First-principles data

Calculations on trigonal RbMgScCl₆ in P-31c, no. 163 with r²SCAN+rVV10 yield a V_zz(Rb) of -2.86 ×10²¹ V/m², an EFG asymmetry (Rb) of 0.00, an absolute value of eQV_zz/h at the rubidium nucleus of 9.24 MHz, a highest pure quadrupole resonance frequency of rubidium of 4.62 MHz, a V_zz(Mg) of -0.03 ×10²¹ V/m² and an EFG asymmetry (Mg) of 0.00.

With HSE06 hybrid DFT, we obtain for H at an interstitial site in alpha-Sr₃(PO₄)₂ a (+/-) defect level above the top of the valence band of 4.85 eV and a (+/-) defect level below the bottom of the conduction band of 2.58 eV.

Calculations on NaPrTe2 in Fd-3m with r²SCAN+rVV10 yield a bulk modulus B of 33 GPa.

Calculations on orthorhombic ordered Ti₂Ta₀.₅Nb₀.₅P in Amm2, no. 38 with MACE-MPA-0 (machine-learned potential) yield a bulk modulus B of 178 GPa.